DFT results

We ran r2SCAN meta-GGA on In$_4$Y$_2$LaCa [R-3m, rhombohedral] and found that its electrons per atom (filled shells, La 5d) is 2.4, its band centre from the Fermi level (filled shells, La 5d) is -2.03 eV, its electrons per atom (filled shells, La 4f) is 0.1, its band centre from the Fermi level (filled shells, La 4f) is -1.13 eV, its electrons per atom (filled shells, Y 4d) is 2.0 and its band centre from the Fermi level (filled shells, Y 4d) is -1.94 eV. When KAuS$_2$O$_8$ [C2/c, monoclinic] is calculated with r2SCAN meta-GGA, the highest polar longitudinal frequency is 1349 cm-1. When Li$_2$BaO$_2$ [I4$_1$/amd, tetragonal] is calculated with HSE06 hybrid DFT, the calculated band gap is 4.26 eV. When O on N's site next to O on N's site in BN [F-43m] is calculated with r2SCAN meta-GGA, the transition level above valence band (+2/0) is 3.49 eV.